First-principles data

formula & space group & functional & result \\
\hline
Bi2Sb2Se3Te3 & Pm, monoclinic & PBE+D4 & volume of the conventional unit cell 303.0 Å³; number of formula units Z 1; volume per atom 30.30 Å³ \\
AgAl3 & Cmmm, orthorhombic & r2SCAN & volume of the conventional unit cell 130.4 Å³; number of atoms in the cell 8; volume per atom 16.30 Å³ \\
N5ScSi3 & Pnma, orthorhombic & r2SCAN & volume of the conventional unit cell 403.9 Å³; number of atoms in the cell 36 \\
LuFe2O4 & R-3m & r2SCAN & volume of the conventional unit cell (hexagonal axes) 252.6 Å³; number of formula units Z 3 \\
Al3As2FeNi2 & Pc, monoclinic & r2SCAN & volume of the conventional unit cell 278.1 Å³; number of atoms in the cell 16 \\
C2H8ClNOPb & P-1 & r2SCAN+D3(BJ) & volume of the conventional unit cell (28 atoms) 354.0 Å³ \\
Ge2NiPt & Pmc21, orthorhombic & PBEsol & volume of the conventional unit cell 117.1 Å³; number of formula units Z 2 \\
CHfNZr & P3m1, trigonal & r2SCAN & volume of the conventional unit cell 49.34 Å³; number of formula units Z 1 \\
Mg2N4SiSn & I-4, tetragonal & SevenNet-0 (machine-learned potential) & volume of the conventional unit cell (16 atoms) 200.9 Å³ \\
SbBO3 & P21/c & PBEsol & volume of the conventional unit cell 285.4 Å³; number of formula units Z 4 \\
Ba2NbO6Zr & R-3, rhombohedral & r2SCAN & volume of the conventional unit cell (hexagonal axes) 1820 Å³; number of atoms in the cell 120 \\
Al3AsGaN3 & Cm, monoclinic & LDA & volume of the conventional unit cell (Z = 2) 208.0 Å³ \\
P12Ru4Sr & Im-3, cubic & r2SCAN & volume of the conventional unit cell 528.7 Å³; number of atoms in the cell 34 \\
PdPb2 & I4/mcm & PBE & volume of the conventional unit cell (Z = 4) 292.4 Å³; volume per atom 24.37 Å³ \\
BaCu8Sr & Cmcm, orthorhombic & PBE & volume of the conventional unit cell 748.4 Å³; number of formula units Z 4 \\
AlGaRu2 & P4/mmm, tetragonal & MACE-MPA-0 (machine-learned potential) & volume of the conventional unit cell 55.26 Å³; number of formula units Z 1 \\
AlGa2InP4 & Amm2, orthorhombic & r2SCAN & volume of the conventional unit cell 346.4 Å³; number of atoms in the cell 16 \\
Cr8Rh & I4/mmm, tetragonal & PET-OMat-S (machine-learned potential) & volume of the conventional unit cell (18 atoms) 215.1 Å³; volume per atom 11.95 Å³ \\
In3S3Sb & Cm, monoclinic & PET-OMAD-S (machine-learned potential) & volume of the conventional unit cell (Z = 2) 429.9 Å³ \\
YCuOS & Pmm2 & MACE-MPA-0 (machine-learned potential) & volume of the conventional unit cell 68.91 Å³; number of atoms in the cell 4; volume per atom 17.23 Å³ \\
Br3FSi & Pnma, orthorhombic & r2SCAN & volume of the conventional unit cell (20 atoms) 667.4 Å³ \\
Cr2TiV5 & I4/mmm, tetragonal & HSE06 & volume of the conventional unit cell (16 atoms) 205.9 Å³; volume per atom 12.87 Å³ \\
Mo3S4Te2 & Cm, monoclinic & LDA & volume of the conventional unit cell 349.5 Å³; number of formula units Z 2 \\
AlC2V & P63mc, hexagonal & LDA & volume of the conventional unit cell (Z = 2) 89.98 Å³; volume per atom 11.25 Å³ \\
AgCrSnSe4 & Imma & GAM & volume of the conventional unit cell (28 atoms) 736.7 Å³ \\
In4Al4P4SbAs3 & R3m & PET-MAD-S 1.6 (machine-learned potential) & volume of the conventional unit cell (hexagonal axes) 1203 Å³; number of formula units Z 3 \\
AuTe2Cl & P1 & rVV10 & volume of the conventional unit cell (4 atoms) 117.6 Å³ \\
KAgBr2 & P-3m1 & PBEsol & volume of the conventional unit cell 112.4 Å³; number of atoms in the cell 4 \\
AlCuLa2O6 & P21/c, monoclinic & r2SCAN+U & volume of the conventional unit cell (20 atoms) 233.4 Å³ \\
TaFeRhAl & F-43m & r2SCAN & volume of the conventional unit cell (Z = 4) 225.3 Å³ \\
BiCa2NbO6 & P4/mmm, tetragonal & SevenNet-l3i5 (machine-learned potential) & volume of the conventional unit cell (10 atoms) 151.8 Å³ \\
CsRb3Se12 & P1, triclinic & r2SCAN & volume of the conventional unit cell (16 atoms) 548.4 Å³ \\